First-principles data

YScIr4 (space group F-43m); r2SCAN; computed energy gap including spin-orbit interaction: 0.00 eV
Hf4Fe3Cu (space group P4/mmm); r2SCAN; computed energy gap including spin-orbit interaction: 0.00 eV
Ca6RuSb2 (space group P-62m); r2SCAN+rVV10; computed energy gap including spin-orbit interaction: 0.00 eV
BeS0.892Se0.108 (space group F-43m), randomly substituted solid solution; HSE06; computed energy gap including spin-orbit interaction: 3.90 eV; computed bowing constant of the band gap: 0.77 eV; Eg bowing b including spin-orbit effects: 0.90 eV
Na4PtIn3O8 (space group C2/m); r2SCAN; computed energy gap including spin-orbit interaction: 1.08 eV
Y2FeSn4 (space group Amm2); r2SCAN; computed energy gap including spin-orbit interaction: 0.00 eV
CoSbS (space group Pbca), temperature: 900, carriers: electrons, doping: 19; r2SCAN's bands with HSE06's correction to the gap (with spin-orbit coupling); computed energy gap including spin-orbit interaction: 1.32 eV [experiment: CoSbS (pararammelsbergite type, Pbca): band gap 0.5 eV (thermal gap, from data above 600 K, resistivity vs temperature)]
In0.622Al0.378Sb (space group F-43m), randomly substituted solid solution; HSE06; computed energy gap including spin-orbit interaction: 0.84 eV; computed bowing constant of the band gap: 0.20 eV